{"compound": "CoFeAm₂O₆", "space_group": "P2₁/c", "method": "r2SCAN+U", "remark": "Two compounds that might be among its lowest competing phases, Co5Am6O15 (structure by analogy, space group R32, with 26 atoms in its primitive cell) and Co3Am4O10 (structure by analogy, space group P2_1/c, with 68 atoms in its primitive cell), went uncalculated, so the energy above the hull may be too low", "distance to the convex hull [meV per atom]": 82}
{"compound": "TlIn₃Br₈", "space_group": "C2/m", "method": "r2SCAN+rVV10", "distance to the convex hull [meV per atom]": 65, "cohesive energy [eV per atom]": 2.74, "density ρ [g cm⁻³]": 4.47, "formation enthalpy with spin-orbit coupling [eV per atom]": -0.880}